- La₇CoPt₄ (Cm): r2SCAN shear modulus G 14.5 GPa, elastic modulus (E) 40.1 GPa, lateral contraction ratio ν 0.38, mass density 8.71 g/cc, B 54.3 GPa, AU 1.2